Simulation summary

Compound; Symmetry; Method; Remark; Result
AlPd₃; P4/mbm; SevenNet-l3i5 (machine-learned potential); -; "volume of the conventional unit cell 120.8 Å³; number of atoms in the cell 8"
AlB₄Sc; Cmmm; DFT (r2SCAN); -; volume of the conventional unit cell (Z = 4) 224.2 Å³
As₂Ca₂CsK; P4mm; LDA+SOC; -; "volume of the conventional unit cell 195.4 Å³; number of atoms in the cell 6"
AsHgSr; P6̄m2; revTPSS; -; volume of the conventional unit cell (3 atoms) 81.55 Å³
Hf₃NiSn₃Zr₂; P6₃/mcm; DFT (r2SCAN); -; "volume of the conventional unit cell 370.4 Å³; number of atoms in the cell 18"
HfZrNiS4; Cm; r2SCAN+rVV10; -; "volume of the conventional unit cell (14 atoms) 263.8 Å³; volume per atom 18.84 Å³"
ordered Hf₀.₅Zr₀.₅Cl₄; P2; PBE+D3(BJ); doubtful; "volume of the conventional unit cell (10 atoms) 274.1 Å³; volume per atom 27.41 Å³"
NaYIr5Ag5; Cmm2; MACE-MPA-0 (machine-learned potential); -; "volume of the conventional unit cell (24 atoms) 462.2 Å³; volume per atom 19.26 Å³"
AgI₄In; C2; DFT-PBE; -; volume of the conventional unit cell (36 atoms) 2351 Å³
Mg₂SnTe₅Zn₂; I4̄m2; DFT-PBEsol; -; "volume of the conventional unit cell 661.4 Å³; number of atoms in the cell 20"
PbGe5Si2; Pmm2; PET-OMat-S (machine-learned potential); -; "volume of the conventional unit cell 199.6 Å³; number of formula units Z 1"
TaGaC; I4/mmm; DFT (r2SCAN); -; volume of the conventional unit cell (72 atoms) 1017 Å³
ordered In₀.₅Al₀.₅Sb; R3m; DFT-PBE; -; "volume of the conventional unit cell (hexagonal axes) 398.6 Å³; number of atoms in the cell 12"
MnPdPt₃Zn₃; Pmmm; DFT (r2SCAN); -; volume of the conventional unit cell (Z = 1) 114.4 Å³
At₆PaRb; C2/m; r2SCAN+rVV10; -; volume of the conventional unit cell (Z = 2) 806.1 Å³
AlSiAsO5; P-1; DFT (r2SCAN); -; volume of the conventional unit cell (16 atoms) 204.2 Å³
AlCuMo₂Ru₄; R3̄m; BEEF-vdW; -; "volume of the conventional unit cell (hexagonal axes) 341.7 Å³; number of atoms in the cell 24; volume per atom 14.24 Å³"
AlAs₂In₂P; Cm; SevenNet-l3i5 (machine-learned potential); -; volume of the conventional unit cell (12 atoms) 318.1 Å³
MgPb₄S₅; R3m; DFT (r2SCAN); -; "volume of the conventional unit cell (hexagonal axes) 952.7 Å³; number of atoms in the cell 30"
Ga₂Ni₂Y; Fddd; DFT-PBEsol; -; volume of the conventional unit cell (Z = 8) 650.7 Å³
MoSi₃Zr₄; I4/mcm; DFT (r2SCAN); -; "volume of the conventional unit cell 570.9 Å³; number of formula units Z 4"
CsCl-type ITl; Pm3̄m; DFT-PBE; -; "volume of the conventional unit cell 78.71 Å³; number of formula units Z 1; volume per atom 39.35 Å³"
La3SmFe2Ga2O12; R32; DFT (r2SCAN); -; volume of the conventional unit cell (hexagonal axes, Z = 3) 709.8 Å³
Ga4C3; R-3m; DFT-PBEsol; -; volume of the conventional unit cell (hexagonal axes, Z = 3) 257.3 Å³